Computed values

- LuCoC (space group P4₂/mmc, tetragonal), (103) surface, terminated by a half-occupied layer of Co, with Lu beneath: r²SCAN direction-averaged surface stress (tensile positive) 0.7 N/m
- LiRaVF₆ (space group C2, monoclinic): r²SCAN+SOC V orbital moment for magnetization along the b axis -0.038 μ_B